DFT results

* ScTiFe<sub>4</sub> (space group F-43m, no. 216): r²SCAN+rVV10 (remark: doubtful) unit cell volume (24 atoms) 331.8 Å³, volume per atom 13.83 Å³
* HfNi2As2 (space group P-3m1): HSE06 unit cell volume 78.75 Å³, number of atoms in the cell 5
* TlNpH<sub>2</sub>Cl<sub>8</sub> (space group P-1, no. 2): r²SCAN+rVV10 unit cell volume 297.7 Å³, number of formula units Z 1
* MnZn<sub>3</sub> (space group P6<sub>3</sub>/mmc, no. 194): PET-OMat-S (machine-learned potential) unit cell volume (Z = 2) 112.2 Å³
* VZn3 (space group Cmcm): r2SCAN unit cell volume (16 atoms) 223.3 Å³
* Nb3NiZn (space group I4mm): PBE unit cell volume (Z = 2) 159.8 Å³, volume per atom 15.98 Å³
* V<sub>5</sub>O<sub>8</sub> (space group Cc, no. 9): r²SCAN+U unit cell volume (52 atoms) 553.3 Å³
* LaAg (space group Pm-3m, no. 221): PBE unit cell volume 56.24 Å³, number of formula units Z 1
* Rh<sub>2</sub>Cu (space group I4/mcm, no. 140): PBE unit cell volume 166.6 Å³, number of atoms in the cell 12
* tetragonal PbTiO3 (space group P4mm): PBE+U unit cell volume (Z = 1) 64.50 Å³, volume per atom 12.90 Å³
* BaHfN<sub>2</sub> (space group P4/nmm, no. 129): r²SCAN+rVV10 unit cell volume 141.8 Å³, number of atoms in the cell 8
* GaMoN<sub>2</sub> (space group P6<sub>3</sub>mc, no. 186): r2SCAN unit cell volume 86.64 Å³, number of formula units Z 2, volume per atom 10.83 Å³
* Ti<sub>5</sub>FeZn<sub>4</sub> (space group P4/mmm, no. 123): PBEsol unit cell volume 144.1 Å³, number of formula units Z 1
* Cu<sub>4</sub>Zn<sub>2</sub>SiGeSe<sub>5</sub>S<sub>3</sub> (space group P1, no. 1): r2SCAN unit cell volume 322.9 Å³, number of formula units Z 1
* W3Cl2F14 (space group P-1): r²SCAN+rVV10 unit cell volume (Z = 2) 631.9 Å³, volume per atom 16.63 Å³
* Cs<sub>2</sub>AgCoF<sub>6</sub> (space group Fm-3m, no. 225): MACE-MPA-0 (machine-learned potential) unit cell volume 721.9 Å³, number of formula units Z 4
* SbI (space group P6<sub>3</sub>/mmc, no. 194): PBE unit cell volume (4 atoms) 127.1 Å³
* body-centered cubic Nb: MEAM (force field) unit cell volume (2 atoms) 36.02 Å³
* Na3As-type Li<sub>3</sub>P: r²SCAN+rVV10 unit cell volume (Z = 2) 116.3 Å³
* Na<sub>5</sub>Sn<sub>2</sub> (space group R-3m, no. 166): r2SCAN unit cell volume (hexagonal axes, Z = 3) 564.1 Å³
* Y(CO<sub>3</sub>)F (space group P-62c, no. 190): PBE0 unit cell volume 377.3 Å³, number of formula units Z 6
* Ta6S (space group P-1): r2SCAN unit cell volume (Z = 2) 244.6 Å³, volume per atom 17.47 Å³
* AlAsO<sub>4</sub>·H<sub>2</sub>O (space group P-1, no. 2): r2SCAN unit cell volume 165.1 Å³, number of formula units Z 2
* SrAgHg<sub>2</sub>F<sub>8</sub> (space group I-4m2, no. 119): r2SCAN unit cell volume 345.6 Å³, number of formula units Z 2
* cubic ZrCuF6 (space group Fm-3m): PBEsol unit cell volume (32 atoms) 514.4 Å³
* Zr<sub>2</sub>Zn<sub>2</sub>AlIn<sub>3</sub> (space group Fmmm, no. 69): r2SCAN unit cell volume 614.2 Å³, number of formula units Z 4, volume per atom 19.19 Å³
* Pd<sub>2</sub>Ga<sub>3</sub> (space group P-3m1, no. 164): HISS unit cell volume 80.26 Å³, number of atoms in the cell 5, volume per atom 16.05 Å³
* SrZn<sub>2</sub>SnGe (space group I4mm, no. 107): r2SCAN unit cell volume (Z = 2) 225.0 Å³
* ThP (space group Fm-3m, no. 225): PBE unit cell volume (8 atoms) 200.9 Å³
* argyrodite-type Ag<sub>7</sub>AsS<sub>6</sub>: revPBE unit cell volume 1263 Å³, number of atoms in the cell 56
* half-Heusler MgPdSb (space group F-43m): PET-OMAD-S (machine-learned potential) unit cell volume (Z = 4) 246.1 Å³
* C<sub>22</sub>H<sub>15</sub>Br<sub>2</sub>O<sub>6</sub>P (space group P1, no. 1): rVV10 unit cell volume (46 atoms) 522.5 Å³